Simulation summary

double perovskite Ca3O6Os, 189Os Mössbauer spectrum by r²SCAN => isomer shift against a source of ¹⁸⁹Ir (Os) -1.03 mm/s
Ba2YOsO6 (Fm-3m), 189Os Mössbauer spectrum by r²SCAN => isomer shift against a source of ¹⁸⁹Ir (Os) -0.16 mm/s
osmium (P6_3/mmc), 189Os Mössbauer spectrum by r²SCAN => isomer shift against a source of ¹⁸⁹Ir (Os) -0.57 mm/s
Br4Gd4Os (C2/c), 189Os Mössbauer spectrum by r²SCAN+rVV10 => isomer shift against a source of ¹⁸⁹Ir (Os) -1.62 mm/s